First-principles data

1. SrNbO2N (strontium niobium oxynitride) (space group Ima2, #46): r²SCAN average ion-clamped dielectric constant 5.91